First-principles data

compound & space group & case & theory & remark & result & measured \\
\hline
LuScTe$_{2}$BrCl & #25 & biaxial ε$_{∥}$ = -3%, (001) plane & HSE06+D3 & - & lowest optical phonon at the zone centre (negative if imaginary) 41.04 cm⁻¹ & - \\
Na$_{2}$MgSnSe$_{4}$ & #82 & at a pressure of 0.5 GPa & r2SCAN & - & lowest optical phonon at the zone centre (negative if imaginary) 56.24 cm⁻¹; mean electronic relative permittivity 4.556; long-wavelength refractive index (mean over directions) 2.134; birefringence (extraordinary less ordinary index) 0.001 & - \\
Ga2AlAsSb2 & P3m1 & - & r2SCAN & - & lowest optical phonon at the zone centre (negative if imaginary) 46.20 cm⁻¹; mean lattice thermal conductivity at 300 K 20.96 W/(m K); lattice thermal conductivity across the c axis at 300 K 22.30 W/(m K); lattice thermal conductivity along the c axis at 300 K 18.29 W/(m K); mean lattice thermal conductivity at 300 K with a single isotope of each element 21.35 W/(m K) & - \\
tetragonal scheelite bismuth orthovanadate & #88 & uniaxial [001] strain of +2% & r2SCAN & - & lowest optical phonon at the zone centre (negative if imaginary) 45.00 cm⁻¹; mean electronic relative permittivity 6.384; long-wavelength refractive index (mean over directions) 2.527; birefringence (extraordinary less ordinary index) -0.208 & unstrained BiVO4 (phase not stated): refractive index 2.45 (single crystal, at 670 nm, mean refractive index) \\
Ge$_{2}$S$_{3}$ & #148 & uniaxial [0001] strain of +1% & r2SCAN+rVV10 & - & lowest optical phonon at the zone centre (negative if imaginary) 88.72 cm⁻¹ & - \\
B3N2P & I-4m2 & - & PBEsol & - & lowest optical phonon at the zone centre (negative if imaginary) 349.0 cm⁻¹; mean electronic relative permittivity 7.927; mean lattice thermal conductivity at 300 K 195.9 W/(m K); lattice thermal conductivity across the c axis at 300 K 220.0 W/(m K); mean lattice thermal conductivity at 300 K with a single isotope of each element 215.2 W/(m K); long-wavelength refractive index (mean over directions) 2.816 & - \\
D03-ordered triiron aluminide & - & biaxial ε$_{∥}$ = +2%, (001) plane & MEAM (force field) & - & lowest optical phonon at the zone centre (negative if imaginary) 215.4 cm⁻¹ & - \\
C26H28N4O2 & P21/c & at 0.5 GPa & HSE06+D3(BJ) & doubtful: the cell isn't fully relaxed & lowest optical phonon at the zone centre (negative if imaginary) 30.02 cm⁻¹ & - \\
In$_{2}$S$_{3}$ (indium sulphide) & #148 & - & PBEsol & - & lowest optical phonon at the zone centre (negative if imaginary) 59.63 cm⁻¹ & - \\
Li$_{2}$MgZnBi$_{2}$ & #115 & fixed Li$_{2}$MgZnSb$_{2}$ cell & r2SCAN & - & lowest optical phonon at the zone centre (negative if imaginary) 43.05 cm⁻¹ & - \\
Mg$_{6}$Ga$_{3}$Si$_{2}$Ge & #5 & - & PBEsol & - & lowest optical phonon at the zone centre (negative if imaginary) 74.46 cm⁻¹ & - \\
CaHgF$_{4}$ & #123 & - & PBEsol & - & lowest optical phonon at the zone centre (negative if imaginary) 111.7 cm⁻¹; mean electronic relative permittivity 2.925; onset of strong absorption (10 per μm) 3.957 eV; reflectance at 589 nm 7.732 %; refractive index at 589 nm 1.770; extinction coefficient at 589 nm 0.000 & - \\
LaNiPdAs2 & I-4m2 & +1.5% biaxial strain in the (110) plane & HSE06 & - & lowest optical phonon at the zone centre (negative if imaginary) 29.79 cm⁻¹ & - \\
GaAl$_{2}$P$_{3}$ & #119 & biaxial ε$_{∥}$ = -2%, (001) plane & PBEsol & - & lowest optical phonon at the zone centre (negative if imaginary) 105.4 cm⁻¹; mean lattice thermal conductivity at 300 K 40.04 W/(m K); lattice thermal conductivity across the c axis at 300 K 43.91 W/(m K); mean lattice thermal conductivity at 300 K with a single isotope of each element 40.87 W/(m K) & - \\
B20 cobalt monosilicide & #198 & uniaxial [111] strain of +1.5% & r2SCAN & - & lowest optical phonon at the zone centre (negative if imaginary) 199.8 cm⁻¹ & - \\
NbVFe & #74 & - & MACE-MPA-0 (machine-learned potential) & - & lowest optical phonon at the zone centre (negative if imaginary) 108.4 cm⁻¹ & - \\